We ran r2SCAN+rVV10 and r2SCAN on GeSe2 (space group Fdd2) and found that its dominant Raman mode frequency is 198 cm^-1, its strongest Raman peak area as % of total spectral area is 47, its Raman scattering efficiency of the most intense mode is 5700 ×10⁻⁹ per cm per sr, its Raman efficiency summed over all modes is 12000 ×10⁻⁹ per cm per sr and its ⟨ε_∞⟩ is 6.11.

When F6KNaRh (space group P312) is calculated with r²SCAN, the energy above hull (E_hull) is 21 meV/atom, the cohesive energy of the solid is 3.80 eV atom⁻¹ and the mass density is 3.07 g/cm^3.

When Bi2Cl2MoO5 (space group P2/c) is calculated with r2SCAN+rVV10, the shear elastic modulus is 27 GPa and the Young modulus is 67 GPa.

We ran r2SCAN-L on Ca4I2STe (space group P2/m) and found that its N(E) within ~0.2 eV of E_F is 0.472 states/eV per atom.

When Cd3Cs2Te4 (space group Ibam) (on the r2SCAN+rVV10 structure) is calculated with HSE06, the calculated energy gap is 2.49 eV. Measurements on it find a band gap of 2.45 eV (single crystal, direct, undoped).

We ran r2SCAN+U on Y3NiO6 (space group P21/c) and found that its enthalpy of formation is -3.11 eV atom⁻¹.

We ran r²SCAN on NbIn2 (space group P4/mmm) and found that its L* (CIELAB colour) is 74, its a* is 0.00, its b* value is -3 and its CIELAB chroma C* is 3.

We ran WC on MoRuZr (space group I4mm) (on the lattice of ZrTaRu) and found that its N(E) within ~0.2 eV of E_F is 1.444 states/eV per atom and its average Fermi velocity is 2.535 10⁵ m/s.

When Ga2LaMn2 (space group I4/mmm) is calculated with r2SCAN+SOC (remark: not the ground state), the calculated energy gap is 0.00 eV.

When a neutral Sr vacancy (site 2 of 2) in Sr3TiAl2O9 (space group P-3m1) (45-atom cell) is calculated with HSE06, the N(E) within ~0.4 eV of E_F is 0.456 states/eV per atom.

We ran r2SCAN+rVV10 on Au2FORb6 (space group R-3m) and found that its hyperbolic bandwidth is 0.00 eV and its mean imaginary dielectric constant ε₂ due to interband transitions at wavelengths of 800 to 2500 nm is 4.3.

When In7Zn2 (space group P-31m) is calculated with r²SCAN (remark: doubtful: it relaxed to a cell whose proportions differ from the given one's by over 8%), the lowest zone-center optical phonon frequency (negative if imaginary) is -26.22 cm^-1.

When a F_Se center in AlCu2GaSe4 (space group I-42m) is calculated with r2SCAN with HSE06 band edges, the photoluminescence linewidth at 300 K for recombination of a valence-band hole with the defect in charge state 0 is 0.36 eV.

We ran r²SCAN on MnCo5Zn4 (space group P4/mmm) and found that its net spin moment is 0.34 μB per atom.

We ran r²SCAN on Mg3Te5Zn2 (space group I-4m2) (remark: doubtful: two programs disagree under PBEsol) and found that its lowest zone-center optical phonon frequency (negative if imaginary) is 35.29 cm^-1 and its birefringence n_∥ − n_⊥ relative to the optic axis is -0.037.

We ran r2SCAN+rVV10 on amorphous Ta2O5-La2O3-Nb2O5-HfO2 (molar ratio 49.5:16.2:14.4:19.8) (remark: a learned potential made the glass; this method failed its lab check; its conductivities tend to be low) and found that its Allen-Feldman thermal conductivity at 300 K is 0.681 W/m·K and its D_th at 300 K is 0.303 mm²/s.